- walstromite (BaCa2Si3O9): the Bethe-Salpeter equation for an X-ray absorption spectrum (on r2SCAN's bands) (remark: at one of O's 9 sites) O K-edge XANES first-peak cross section (BSE) 1.86 Mb